Simulation summary

| Formula | Space group | Method | Remark | Result |
|---|---|---|---|---|
| HfZr2TiMo2O12 | P1 | SCAN+rVV10 | another spin order may be lower | magnetic moment 4.00 μB/formula unit |
| NaCrSn2O6 | C2/c | PBE+U | another spin order may be lower | net magnetic moment 3.0 μB/formula unit |